Simulation summary

Task: estimate the r2SCAN+U result for NiAsO₃ (P1).
Answer: elastic constant (C24) 2.6 GPa, elastic constant (C25) 19.1 GPa, elastic constant (C26) -21.6 GPa, elastic constant (C34) -0.3 GPa, elastic constant (C35) 31.7 GPa and elastic constant (C36) -9.8 GPa

Q: What does r2SCAN give for RuAs₄ (P2₁/c)?
A: The calculated band gap is 0.48 eV.

Task: estimate the HSE06+BSE result for strontium dioxide (SrO₂) (Immm).
Answer: binding energy of the lowest direct exciton 2.031 eV

Task: estimate the r2SCAN+U result for Rb₄NpPu₃O₁₂ (I4/mmm).
Answer: sizes of spin moments (with spin-orbit coupling, Np) 0.99 μB

Task: estimate the r2SCAN result for Sr₂PtCu₃As₄ (P4̄m2).
Answer: mean Bader basin volume (Sr) 17.8 Å³, mean Bader basin volume (Pt) 22.6 Å³, mean Bader basin volume (Cu) 14.3 Å³ and mean Bader basin volume (As) 22.1 Å³

In the lab, Rh2O3 (R-3c) shows a = 5.11, c = 13.83 Å (D5_1 type (corundum)).
Q: What does AM05 give for dirhodium trioxide (Rh₂O₃) (R3̄c)?
A: The lattice constant a is 5.103 Å and the lattice constant c is 13.849 Å.

Q: What does Stillinger-Weber (force field) give for HgZn₂Te₃ (C222₁)?
A: The bulk modulus is 50 GPa.

Task: estimate the r2SCAN result for CoNi9Pt2 (P4/mmm).
Answer: field gradient Vzz (Co) 4.54 ×10²¹ V/m², field gradient's asymmetry (Co) 0.00, quadrupole coupling size (Co) 46.1 MHz and highest NQR line (Co) 9.89 MHz

Measurements on Ga0.5In0.5P (alloy, F-43m) find a band gap of 1.9 eV (298 K, direct, random alloy (disordered Ga/In)).
Task: estimate the r2SCAN+rVV10 result for CuAu-ordered InGaP₂ (P4̄m2).
Answer: calculated least direct gap 1.39 eV

Task: estimate the r2SCAN result for Zr₂InAl (P4/mmm) ((100) plane strained biaxially by +1%).
Answer: lowest optical phonon at the zone centre (negative if imaginary) 98.06 cm⁻¹

Task: estimate the SevenNet-l3i5 (machine-learned potential) result for V₃Pd (Cmmm).
Answer: formation energy -0.07 eV/atom

Q: What does r2SCAN+rVV10 give for UGeSe₄ (P2/m)?
A: The mean electron effective mass is 4.40 m_e.

Q: What does r2SCAN give for La₅Sb₄Te (Immm)?
A: The density is 6.20 g/cm³, the energy above competing phases is 3 meV/atom, the cohesive energy is 4.84 eV/atom and the states at Fermi level is 0.27 per eV per atom.

Q: What does PBEsol give for Hg2Ge2P3Bi (C2)?
A: The lowest optical phonon at the zone centre (negative if imaginary) is 24.56 cm⁻¹.

Task: estimate the r2SCAN result for the (0001) facet of magnesium hexafluorogermanate (MgGeF₆) (R3̄) (top layer half a plane of Mg, then 3 F, from the bulk band edges).
Answer: surface electron affinity 4.42 eV

Task: estimate the PBEsol result for Co5Pd (P-3m1) (at 5 GPa).
Answer: lowest optical phonon at the zone centre (negative if imaginary) 75.01 cm⁻¹

Q: What does HSE06 give for a neutral Sc-on-Sr antisite defect (Sc_Sr) (site 1 of 2) in Sr₃ScTa₂O₉ (P3̄m1) (30-atom supercell, elemental reference states) (remark: doubtful: it includes the strain energy of another functional's geometry)?
A: The formation energy is 3.54 eV.

Task: estimate the r2SCAN result for SrNiIn₄ (Cmcm).
Answer: rms displacement along one axis at 0 K (Sr) 0.044 Å, rms displacement along one axis at 0 K (Ni) 0.046 Å and rms displacement along one axis at 0 K (In) 0.043 Å

Q: What does r2SCAN give for Cu₈Au₂Si (C2/m)?
A: The mean Bader charge (Cu) is 0.12 e, the mean Bader charge (Au) is -0.49 e and the mean Bader charge (Si) is 0.06 e.

Task: estimate the r2SCAN result for ZrMnSi₂ (Immm).
Answer: mean Bader basin volume (Zr) 13.6 Å³, mean Bader basin volume (Mn) 11.9 Å³ and mean Bader basin volume (Si) 16.9 Å³

Task: estimate the r2SCAN result for ZrIr (Cmcm).
Answer: root-mean-square Fermi velocity 6.13 10⁵ m/s, plasma frequency along a 5.78 eV, plasma frequency along b 2.41 eV and plasma frequency along c 3.86 eV

Q: What does r2SCAN give for Mn2Rh5SiB2 (P4/mbm)?
A: The states at the Fermi level per eV per atom of its element (Mn 3d) is 0.071, the states at the Fermi level per eV per atom of its element (Rh 4d) is 0.27, the states at the Fermi level per eV per atom of its element (Si 3p) is 0.069 and the states at the Fermi level per eV per atom of its element (B 2p) is 0.065.

Q: What does r2SCAN+rVV10 give for BiCmI₆ (C2)?
A: The electron mass (at 4° from a) is 18 m_e and the electron mass (along b) is 21 m_e.

Task: estimate the r2SCAN+U result for Ag2NiGeO4 (P2/m).
Answer: largest atomic moment 1.68 μB, magnetisation 0.00 T and lead of parallel spins over the best other order -6 meV per magnetic atom

Task: estimate the HSE06 result for Be2Nb2O7 (C2).
Answer: calculated least direct gap 4.45 eV, calculated band gap with spin-orbit coupling 4.32 eV, density 4.44 g/cm³ and energy above competing phases 166 meV/atom

Q: What does r2SCAN give for the (10-4) surface of Sc6Ir2O (P21/c)?
A: The surface energy is 1.40 J/m2.

Q: What does r2SCAN with HSE06 band edges give for F replacing S (F_S) in KSnPS₄ (P2₁/c) (4e Wyckoff site, (x, y, z) = (0.39, 0.75, 0.85))?
A: The transition level above valence band (+1/-1) is 1.26 eV and the transition level below conduction band (+1/-1) is 1.30 eV.

Task: estimate the HSE06 result for Gd replacing Mg (Gd_Mg) in Mg₂TeSe (P3m1) (1a position with (x, y, z) = (0, 0, 0)) (remark: further charges may be stable; 4f levels left out).
Answer: transition level above valence band (+1/0) 2.60 eV and transition level below conduction band (+1/0) 0.06 eV

Q: What does r2SCAN+U+rVV10 give for CrIrBr₆ (C2)?
A: The nearest neighbours (Ir–Br) is 2.49 Å and the nearest neighbours (Cr–Br) is 2.51 Å.

Q: What does r2SCAN+rVV10 give for the (100) surface of HfSn2S4 (Pbam)?
A: The surface energy is 0.20 J/m2.

Task: estimate the LDA result for calcium metaniobate (CaNb₂O₆) (C2/m) ((001) plane strained biaxially by +1%).
Answer: calculated band gap 3.38 eV

Q: What does r2SCAN+rVV10 give for amorphous Ta51Si35Hf14 oxide (remark: a learned potential made the glass; the cells have voids)?
A: The harmonic heat capacity (500 K) is 0.422 J/(g K) and the harmonic heat capacity (600 K) is 0.441 J/(g K).